Simulation summary

Within PBEsol+DMFT, Co2PtNi (Pmma, orthorhombic) (P = 4 GPa) is found to have a largest lasting moment of a d shell in the paramagnet of 0.896 μB, a largest instantaneous moment of a d shell of 1.661 μB and a mass enhancement of the quasiparticles of 2.226.